Simulation summary

When Lu3 Sb1 Se2 (P-3m1) is calculated with HSE06 with spin-orbit coupling, the narrowing of HSE06's band gap by spin-orbit coupling is 0.00 eV.